DFT results

NbTiCSi (space group P4/mmm) by GGA-PBE -> volume of the unit cell 54.75 Å³, number of formula units Z 1
KAlSe2 (space group I4/mcm) by PET-OMAD-S (machine-learned potential) -> volume of the unit cell (Z = 4) 404.7 Å³